Task: estimate the r2SCAN+rVV10 result for the Pm-3m FeRh (100)/I4/mmm XeF2 (101) interface, lattice match 2.
Answer: shortest interatomic distance across the interface 1.93 Å

Q: What does r²SCAN give for Zr4Sb2AsP (space group P-3m1)?
A: The small-sphere absorption in water over the 400–700 nm range is 13 μm²/μm³ and the small-sphere absorption in water over the 700–1350 nm range is 5.9 μm²/μm³.

Task: estimate the r2SCAN+SOC result for electrons in Sr3Sn2O7 (space group Cmcm).
Answer: Seebeck coefficient α for a doping density of 1e+18/cm³ at 600 K -476 μV/K, Seebeck coefficient α for a doping density of 1e+19/cm³ at 600 K -281 μV/K and Seebeck coefficient α for a doping density of 1e+20/cm³ at 600 K -114 μV/K

Task: estimate the HSE result for chlorine at the oxygen position (Cl_O) in YSc3O6 (space group P2_1/m) (crystallographic site 2e, x/a = 0.12, y/b = 0.25, z/c = 0.96).
Answer: transition level ε(0/1+) measured from the VBM 4.23 eV and transition level ε(0/1+) measured down from the CBM 0.04 eV

Q: What does HSE give for Co on Y's site in amorphous Y2O3 (remark: this method missed its lab check; a learned potential made the glass)?
A: The std. dev. over sites, vertical level vs. VBM, +1 → 0 is 0.28 eV, the std. dev. over sites, vertical level vs. VBM, 0 → -1 is 0.31 eV, the std. dev. over sites, vertical level vs. VBM, -1 → 0 is 0.24 eV and the std. dev. over sites, vertical level vs. VBM, -2 → -1 is 0.17 eV.

Q: What does r²SCAN give for Ti6PtAs2 (space group P-62m)?
A: The principal component of the electric field gradient at the arsenic site is 2.22 ×10²¹ V/m², the EFG asymmetry parameter η at the As site is 0.00, the As NQCC (absolute value) is 16.7 MHz and the highest ν_NQR(As) is 8.35 MHz.

Task: estimate the r²SCAN result for La2Al (space group Pnma).
Answer: calculated band-gap energy 0.0 eV

Task: estimate the r2SCAN+rVV10 result for the 121Sb Mössbauer spectrum of InSb (space group P4_2/mnm).
Answer: antimony isomer shift referenced to InSb 0.37 mm/s, e²qQ for Sb -0.26 mm/s, principal component of the electric field gradient at the antimony site 0.59 ×10²¹ V/m² and EFG asymmetry parameter η at the Sb site 0.14

Q: What does r2SCAN+U give for Cs2MnSn3O8 (space group R3m)?
A: The minimum Sn–O interatomic distance is 2.07 Å, the minimum Mn–O interatomic distance is 2.13 Å and the minimum Cs–O interatomic distance is 2.91 Å.

Task: estimate the r2SCAN+rVV10 shifted to the HSE06 gap result for C4H5CdN2O4P (space group P21/c).
Answer: refractive index for 589 nm light polarised parallel to the c-axis 1.68, refractive index for 589 nm light polarised parallel to the b-axis 1.75 and refractive index for 589 nm light polarised parallel to the a-axis 1.82

Q: What does r2SCAN with HSE06 band edges give for a zinc-site vacancy (V_Zn) in BeZnSn2As4 (space group I-4) (remark: further charges may be stable)?
A: The E_ZPL (electron capture, initial charge 0) is 0.79 eV and the reorganisation energy λ for electron capture by a centre of charge 0 is 1.00 eV.

Task: estimate the r²SCAN result for Pd2Au5Zn5 (space group C2/m).
Answer: Drude plasma energy ħΩ_p 6.28 eV, square root of the mean-square Fermi velocity 8.93 ×10⁵ m/s, resistivity–mean free path product (ρλ) 12.0 ×10⁻¹⁶ Ω m², min. plasma freq. 5.97 eV, plasma frequency along the direction where it is highest 6.62 eV and ρλ along the most favorable axis 11.4 ×10⁻¹⁶ Ω m²

Q: What does r²SCAN give for Heusler Co2VAl?
A: The interband ε_2 at 0.5 eV is 23, the interband ε_2 at 0.75 eV is 22, the interband ε_2 at 1 eV is 15, the interband ε_2 at 1.25 eV is 12, the interband ε_2 at 1.5 eV is 11 and the interband ε_2 at 2 eV is 37.

Q: What does r2SCAN+SOC give for electrons in KTlCl4 (space group I4_1/a)?
A: The largest ratio of power factor to scattering time at 300 K with a thermopower of at least 100 μV/K in magnitude is 3.2 ×10¹⁰ W/(m K² s).

Q: What does r2SCAN+U give for a random alloy of Ni0.625Cr0.375O (space group Fm-3m) (remark: The cell didn't keep the structure that is given, since it was strained by 9%, so its values are those of a distorted form)?
A: The E_mix is 56.6 meV atom⁻¹, the regular-solution interaction parameter is 0.483 eV per shared site and the ρ_calc is 6.01 g/cm3.

Task: estimate the r²SCAN result for a (010)-oriented surface of CoGeAs (space group P2_1/c).
Answer: work function 4.5 eV